* CoRh2 (space group R-3m): r²SCAN+DMFT at 600 K with a fixed double counting minimum of the magnetic-ion character at the VBM and at the CBM (DMFT, 0 if gapless or if the gap is set by a wide band) 0.00 %